When YUBi2 (P4/mmm) is calculated with PET-OMat-S (machine-learned potential), the conventional cell volume (Z = 1) is 129.2 Å³.

When C2H8ClN5O (P-1, No. 2) is calculated with PET-OMAD-S+D3(BJ) (machine-learned potential), the conventional cell volume is 311.5 Å³ and the number of atoms in the cell is 34.

When Cu2O3 (Fdd2, No. 43) is calculated with r²SCAN, the conventional cell volume (Z = 8) is 392.2 Å³.

We ran r²SCAN+rVV10 on Nb3TiMo4 (P4/mmm, No. 123) and found that its conventional cell volume is 130.5 Å³, its number of formula units Z is 1 and its volume per atom is 16.32 Å³.